{"compound": "arsenolite (As4O6)", "space_group": "Fd-3m", "method": "r²SCAN+D4", "calculated density [g cm⁻³]": 3.96, "E_compound − E_competing phases [meV per atom]": 9, "experiment": "density 3.87 g/cm³ (arsenolite, 298 K, X-ray density)"}
{"compound": "trigonal TaZr2C2N", "space_group": "No. 156", "method": "GGA-PBE", "density of states within about 0.2 eV of the Fermi energy [states/eV per atom]": 0.297}